Simulation summary

When electrons in La2O6RhSc (space group P2_1/c) is calculated with r2SCAN with spin–orbit coupling, the S at carrier concentration 1e+18 cm⁻³ and T = 300 K is -640 μV/K, the S at carrier concentration 1e+19 cm⁻³ and T = 300 K is -444 μV/K, the S at carrier concentration 1e+20 cm⁻³ and T = 300 K is -262 μV/K and the S at carrier concentration 1e+21 cm⁻³ and T = 300 K is -107 μV/K.
When Na2S4SnZn (space group I-42m) is calculated with B3LYP, the volume is 26 Å^3/atom.
When BaZn2O3 (space group Cmmm) is calculated with GGA-PBEsol, the E_form is -1.7 eV/atom.
We ran r2SCAN+rVV10 on GeSe6Y2Zr (space group R3) (without spin polarization) and found that its E_form is -1.5 eV/atom.
When B-type promethia is calculated with HSE, the optical dielectric constant is 4.03, the n is 2.01, the Δn is 0.039, the reflectance in the transparent region below the gap is 0.112 and the electronic polarizability is 9.21 Å³ per formula unit.
When La2Rh4Sb3 (space group Cmce) is calculated with r²SCAN, the maximum ρλ over the transport axes is 33.2 ×10⁻¹⁶ Ω m².
We ran r²SCAN on Sc6RuP2 (space group P-62m) and found that its R(450 nm) is 42 %, its R(550 nm) is 36 %, its R(633 nm) is 45 % and its R(650 nm) is 48 %.
When KLiO3Zn2 (space group P4_2/mnm) is calculated with r²SCAN, the m_e* is 0.37 m_0.
When As3BiPd4Zr3 (space group I222) is calculated with r²SCAN, the average distance from Bi to its 4 nearest neighbors is 2.767 angstrom.
We ran r²SCAN on B4Be4ReW2 (space group I4/mmm) and found that its compression modulus is 259 GPa.
When Nd3Pt2 (space group R-3) is calculated with r²SCAN, the unscreened free-carrier plasma energy ħω_p is 2.07 eV, the lowest bare plasma energy over all polarisations is 2.01 eV, the lowest volume plasmon energy E_p is 11.61 eV, the plasmonic figure of merit −ε′/ε″ at 633 nm is 0.35, the solar-weighted absorptance of an optically thick sample is 41 % and the luminous transmittance of a 10 nm thick film is 31 %.
When HfInSc (space group I4mm) is calculated with r²SCAN, the minimum Hf–In interatomic distance is 3.11 angstrom and the minimum Sc–Hf interatomic distance is 3.11 angstrom.